crystal & symmetry & theory & result \\
\hline
HfMnCuS4 & Imma & r2SCAN+SOC & magnetic anisotropy constant 0.30 MJ/m³; magnetic anisotropy energy 0.25 meV per magnetic atom \\
Ti2MoFe & P4/mmm & r2SCAN+SOC & magnetic anisotropy constant -0.67 MJ/m³ \\